MgFe2P [Pnma, no. 62]; DFT-PBE; volume of the unit cell (16 atoms) 208.8 Å³
Ru2PtNiAl4 [P4mm, no. 99]; DFT-HSE06; volume of the conventional unit cell 104.9 Å³; number of formula units Z 1